Computed values

Within r²SCAN, PdPtGe2 (P-3m1) is found to have an energy above the ground-state hull of 69 meV atom⁻¹, an E_coh of 4.78 eV per atom, a total DOS at the Fermi energy of 0.45 per eV per atom, a band value of the electronic specific heat coefficient of 4.24 mJ/(mol K²), a ρ of 10.88 g/cm³ and a SOC-corrected formation energy of -0.380 eV per atom.
Within r²SCAN, CoPt5P (P4/mmm) is found to have an energy above the ground-state hull of 0.0 meV atom⁻¹, an E_coh of 5.52 eV per atom, a total DOS at the Fermi energy of 0.43 per eV per atom, a band value of the electronic specific heat coefficient of 7.07 mJ/(mol K²), a ρ of 16.97 g/cm³ and a SOC-corrected formation energy of -0.274 eV per atom.
NpHTeI (R3m, rhombohedral) was studied in r²SCAN+rVV10, where its energy above the ground-state hull equals 134 meV atom⁻¹, its E_coh equals 3.74 eV per atom, its total DOS at the Fermi energy equals 0.43 per eV per atom, its band value of the electronic specific heat coefficient equals 4.08 mJ/(mol K²), its ρ equals 7.77 g/cm³ and its SOC-corrected formation energy equals -0.922 eV per atom.
Within r²SCAN+rVV10, ZrCuKTeS2 (Cmcm, orthorhombic) is found to have an energy above the ground-state hull of 37 meV atom⁻¹, an E_coh of 4.56 eV per atom, a total DOS at the Fermi energy of 0.06 per eV per atom, a band value of the electronic specific heat coefficient of 0.84 mJ/(mol K²), a ρ of 4.25 g/cm³ and a SOC-corrected formation energy of -1.276 eV per atom.